Computed values

## W2FeB2 (P4/mbm)
RPA@PBEsol results
remark: doubtful: it includes the strain energy of another functional's geometry
E_f: -0.4 eV atom⁻¹

## KIBrF (No. 160)
r²SCAN+rVV10 shifted to the HSE06 gap results
theoretical absorption edge offset above Eg: 0.88 eV
direct absorption onset at α = 10 μm⁻¹: 5.03 eV
α_direct at λ = 589 nm: 0.00 per μm
maximum theoretical PV efficiency for a 0.5-micrometer-thick absorber (direct absorption only): 4.3 %

## MgCN2 (No. 166), -1% (0001) biaxial strain
r2SCAN results
remark: without LO-TO splitting
highest phonon wavenumber at q = 0 (without LO–TO splitting): 2151 cm^-1

## FeTe3O7Cl (No. 14)
r²SCAN+U+rVV10 results
K/G: 1.77
longitudinal acoustic velocity: 3.77 km s⁻¹
sound velocity vT (shear mode): 2.14 km s⁻¹
mean sound velocity vm: 2.38 km s⁻¹
TD: 278 K
κ_min: 0.69 W m⁻¹ K⁻¹

## MgFeB4 (Pbam)
r2SCAN results
DOS at the Fermi level: 0.015 per eV per atom

## intermetallic CrCo2Zn (No. 123)
r2SCAN results
single-crystal elastic constant C11: 218 GPa
single-crystal elastic constant C12: 81.1 GPa
single-crystal elastic constant C13: 129 GPa
single-crystal elastic constant C33: 169 GPa
single-crystal elastic constant C44: 142 GPa
single-crystal elastic constant C66: 121 GPa

## rubidium platinum selenide Rb2PtSe2 (No. 71)
r²SCAN+rVV10 results
VB1–VB2 splitting: 0.70 eV

## Rh (P63/mmc), (10-11) surface, ending in half a plane of Rh over Rh and Rh
r2SCAN results
work function Φ: 5.0 eV
experiment: Rh (fcc, Fm-3m): work function = 4.9 eV

## GePSe (No. 52)
r²SCAN+rVV10 results
dNN(P–P): 2.22 Å
NN Ge–P separation: 2.35 Å
NN Ge–Se separation: 2.35 Å

## NbTe3Br (No. 15)
r²SCAN+rVV10 results
bulk modulus B0: 21 GPa

## GaN (R3m), at 5 GPa
HSE06 results
theoretical band-gap energy: 3.3 eV
experiment: GaN (hexagonal (C6v)) at ambient pressure: band gap = 3.5 eV (single crystal, direct)

## C8H10CdK2N2 (C2/c)
r²SCAN+rVV10 results
energy above the convex hull: 421 meV/atom
E_coh: 4.11 eV atom⁻¹
D_calc: 1.74 g/cc

## PbV2O6 (C2/m)
r²SCAN+U, an upper bound results
ferroelectric double-well depth: 0.0 meV/atom
barrier height ΔE for switching the polarization from +P to −P: 0.0 meV/atom

## hafnium nickel arsenide Hf6NiAs2 (No. 189)
r2SCAN results
G: 85.7 GPa
E-modulus: 215 GPa
lateral contraction ratio ν: 0.25
D_calc: 12.6 g/cc
bulk modulus −V(∂P/∂V): 145 GPa
universal elastic anisotropy (AU): 0.14

## calcium ruthenium fluoride Ca2RuF8 (No. 12)
r2SCAN results
NN Ru–F separation: 1.86 Å
NN Ca–F separation: 2.24 Å

## Nb5Au4Si4 (I4/m)
r2SCAN results
G: 65.9 GPa
E-modulus: 176 GPa
lateral contraction ratio ν: 0.34
D_calc: 10.7 g/cc
bulk modulus −V(∂P/∂V): 180 GPa
universal elastic anisotropy (AU): 0.63

## intermetallic TiNb2Pt (No. 40)
r2SCAN results
real part of the relative permittivity at 633 nm: -7.8
imaginary relative permittivity (2nk) at 633 nm: 37

## Ag2Mg2O3 (I41/amd)
r²SCAN+rVV10 results
theoretical direct band gap: 1.94 eV

## tantalum copper phosphide Ta4CuP (No. 124)
r2SCAN results
tantalum 5d occupation number per atom: 4.1
centroid of the occupied Ta 5d PDOS (EF = 0): -2.34 eV
copper 3d occupation number per atom: 9.5
centroid of the occupied Cu 3d PDOS (EF = 0): -3.90 eV
phosphorus 3p occupation number per atom: 3.5
centroid of the occupied P 3p PDOS (EF = 0): -5.72 eV

## titanium tantalum oxide Ti3TaO8 (No. 3)
r²SCAN+U results
⟨q_Bader⟩(Ti): 2.32 e
⟨q_Bader⟩(Ta): 3.02 e
⟨q_Bader⟩(O): -1.25 e

## Sr2PdP2 (C2/m)
r2SCAN results
average imaginary part of the interband relative permittivity (800–2500 nm): 9.1

## YCo2SiP (I4mm)
r²SCAN with spin–orbit coupling results
net spin magnetization: 0.21 T

## CsK2TlCl4 (P2/m), +1.5% biaxial strain in the (010) plane
PBEsol0 results
theoretical lowest direct bandgap: 5.690 eV
median optical excitation energy: 10.77 eV

## monolayer bismuth oxybromide supported on niobium disulfide
r²SCAN+rVV10 results
work per unit area to rigidly separate the interface: 0.231 J/m²
sheet-to-surface distance: 3.32 Å
contact work function: 6.28 eV
E_vac(with sheet) − E_vac(without sheet): -0.128 eV

## intermetallic Ti5Mn4Fe (No. 123)
PBEsol results
magnetic moment: 0.0 μB per atom

## niobium iron germanide NbFe6Ge6 (No. 191)
r2SCAN results
CIE L*: 78
CIE a*: 2
CIELAB b*: 0.00
C* (CIELAB color): 2

## potassium sodium silver antimonide K2NaAg3Sb2 (No. 166)
PBEsol results
effective mass of electrons: 0.31 mₑ

## potassium silver mercury bromide KAgHgBr6 (No. 1)
r²SCAN with spin–orbit coupling results
valence-band spin splitting Δv: 28 meV
VB spin-splitting coefficient α: 0.22 eV Å
conduction band spin-splitting energy: 11 meV

## TlNiVBr6 (C2)
HSE06 results
theoretical direct band gap: 2.21 eV
theoretical Eg^SOC: 2.11 eV

## intermetallic Ta5Rh (No. 123), -2% (001) biaxial strain
HSE06 results
theoretical band-gap energy: 0.0 eV

## Cu2Ga5O2N (No. 9)
r2SCAN results
volume: 14 Å³ per atom

## copper cobalt platinum sulfide CuCoPtS4 (No. 74)
r2SCAN results
VB1–VB2 splitting: 0.01 eV